| Crystal | Symmetry | Case | Functional | Remark | Result |
|---|---|---|---|---|---|
| tetragonal RaNa₂P₂ | I4/mmm | - | DFT-HSE06 | - | calculated least direct gap 1.15 eV; calculated band gap with spin-orbit coupling 0.90 eV; calculated least direct gap with spin-orbit coupling 1.12 eV |
| Y2Zn2In | Cmmm | - | DFT-r2SCAN | - | resistivity times mean free path along worst axis 18.2 ×10⁻¹⁶ Ω m² |
| orthorhombic PtRh₂Ge | Cmcm | - | DFT-r2SCAN | - | net moment 0.21 μB per atom |
| tetragonal PtCo₅ | P4/mmm | - | DFT-r2SCAN | - | sizes of spin moments (with spin-orbit coupling, Pt) 0.31 μB; net spin moment (with spin-orbit coupling) 9.75 μB per formula unit |
| P63/mmc Li3P(0001) on R-3m YOF(0001) | - | - | r²SCAN+rVV10 with HSE06 band edges | - | valence offset (film less substrate) 4.06 eV; conduction offset (film less substrate) -1.31 eV |
| monoclinic GaTl₅Br₆ | C2/m | - | r²SCAN+rVV10 | - | nearest neighbours (Ga–Br) 3.13 Å; nearest neighbours (Tl–Br) 3.26 Å |
| tetragonal Bi₂Ni₄ZrHf₂Sb₂ | I-42m | - | DFT-r2SCAN | - | electrons per atom (filled shells, Sb 5p) 3.7; band centre from the valence band top (filled shells, Sb 5p) -3.55 eV |
| triclinic AuPt₆B₃ | P1 | - | DFT-r2SCAN | - | nearest neighbours (Pt–B) 2.07 Å; nearest neighbours (Pt–Au) 2.76 Å |
| orthorhombic PbBrCl (lead bromochloride) | Pnma | electrons | r²SCAN + spin-orbit coupling | - | Seebeck coefficient at 600 K (doping 1e+18 per cm³) -740 μV/K; Seebeck coefficient at 600 K (doping 1e+19 per cm³) -541 μV/K; Seebeck coefficient at 600 K (doping 1e+20 per cm³) -344 μV/K; Seebeck coefficient at 600 K (doping 1e+21 per cm³) -158 μV/K |
| orthorhombic Mg₅Sb | Cmmm | lithium dopant on a magnesium site (LiMg) (site 2 of 3), 1 of 30 replaced | DFT-PBEsol | - | substitution energy -0.34 eV |
| monoclinic ZnAg₂Ti₂F₁₄ | C2/m | - | DFT-r2SCAN | doubtful: the gap is so narrow that the bands may be inverted | hole mass (harmonic mean over directions) 1.801 m_e |
| tetragonal Ga₄AuNi₃La₂ | P-4m2 | - | DFT-r2SCAN | - | electrons per atom (filled shells, La 5d) 2.2; band centre from the Fermi level (filled shells, La 5d) -2.52 eV; electrons per atom (filled shells, La 4f) 0.2; band centre from the Fermi level (filled shells, La 4f) -1.62 eV; electrons per atom (filled shells, Ni 3d) 8.9; band centre from the Fermi level (filled shells, Ni 3d) -1.68 eV |
| hexagonal Ga₂Mo₃As₈ | P-6m2 | temperature: 300 | Boltzmann equation in PET-MAD, on a structure that the potential relaxed and DFT didn't | - | mean lattice thermal conductivity at 300 K by the Boltzmann equation in a learned potential 10.08 W/(m K); lattice thermal conductivity in its best direction at 300 K by the Boltzmann equation in a learned potential 12.03 W/(m K); lattice thermal conductivity in its worst direction at 300 K by the Boltzmann equation in a learned potential 6.19 W/(m K); ratio of the best direction's lattice thermal conductivity to the worst's at 300 K by the Boltzmann equation in a learned potential 1.94; mean lattice thermal conductivity with one isotope of each element at 300 K by the Boltzmann equation in a learned potential 10.26 W/(m K); mean width of the phonons, as a share of their frequency, at 300 K by the Boltzmann equation in a learned potential 0.78 % |
| tetragonal CuZrGeSb | P4/nmm | - | DFT-r2SCAN | - | field gradient Vzz (Sb) 12.9 ×10²¹ V/m²; field gradient's asymmetry (Sb) 0.00; quadrupole coupling size (Sb) 169 MHz; highest NQR line (Sb) 50.7 MHz |
| rhombohedral CdHgS₂ | R3m | - | r²SCAN+rVV10 | - | hole mass (in the ab plane) 0.62 m_e; hole mass (along c) 1.4 m_e |
| Ta4AlC2P | P-6m2 | - | DFT-r2SCAN | - | unscreened plasma energy of free electrons 4.75 eV; least unscreened plasma energy over polarisations 3.08 eV; lowest plasmon 21.96 eV; sunlight absorbed by an opaque piece 45 %; daylight through a 10 nm film 24 %; width of hyperbolic range 0.00 eV |